DFT results

compound & symmetry & method & result & observed \\
\hline
MoNbCa₂O₆ & P2₁/c, No. 14 & HSE & size of the largest magnetic moment inside any molybdenum atomic sphere 1.64 μB & - \\
Pb2CoPoO6 & P-1 & HSE & size of the largest magnetic moment inside any cobalt atomic sphere 2.58 μB & - \\
Cd₂PbNaCl₈ & P2/m, No. 10 & HSE & size of the largest magnetic moment inside any lead atomic sphere 0.19 μB; size of the largest magnetic moment inside any chlorine atomic sphere 0.13 μB & - \\
Mn5SnO12 & C2/m & HSE & size of the largest magnetic moment inside any manganese atomic sphere 2.76 μB & - \\
WFeLiO₄Cl & P2₁/m, No. 11 & HSE & size of the largest magnetic moment inside any iron atomic sphere 3.40 μB & - \\
WScSr₂O₆ & P1̄, No. 2 & HSE & size of the largest magnetic moment inside any tungsten atomic sphere 0.39 μB & - \\
Ti₂LaCa₂O₇ & I4/mmm, No. 139 & HSE & size of the largest magnetic moment inside any titanium atomic sphere 0.27 μB & - \\
NiBaN & P4₂/mmc, No. 131 & HSE & size of the largest magnetic moment inside any nickel atomic sphere 0.81 μB; size of the largest magnetic moment inside any nitrogen atomic sphere 0.29 μB & - \\
Pb₃AgBr₆Cl₂ & C2/m, No. 12 & HSE & size of the largest magnetic moment inside any silver atomic sphere 0.30 μB; size of the largest magnetic moment inside any bromine atomic sphere 0.15 μB & - \\
CrCaTlCl₆ & P3̄1c, No. 163 & HSE & size of the largest magnetic moment inside any chromium atomic sphere 2.78 μB & - \\
cubic perovskite thallium manganese chloride & - & HSE & size of the largest magnetic moment inside any manganese atomic sphere 4.43 μB & TlMnCl3 (phase not stated): ordered moment 4.7 μB (for Mn, 77 K) \\
Fe₂La₂LiPo₂O₁₂ & P3, No. 143 & HSE & size of the largest magnetic moment inside any iron atomic sphere 4.08 μB; size of the largest magnetic moment inside any polonium atomic sphere 0.10 μB; size of the largest magnetic moment inside any oxygen atomic sphere 0.10 μB & - \\
MgMnF5 & P-1 & HSE & size of the largest magnetic moment inside any manganese atomic sphere 3.27 μB & - \\
SnMn₄O₈ & C2/m, No. 12 & HSE & size of the largest magnetic moment inside any manganese atomic sphere 3.35 μB & - \\
TiMn₂O₆ & P3̄1m, No. 162 & HSE & size of the largest magnetic moment inside any manganese atomic sphere 2.57 μB & - \\
KBa2TeO6 & P21/c & HSE & size of the largest magnetic moment inside any oxygen atomic sphere 0.26 μB & - \\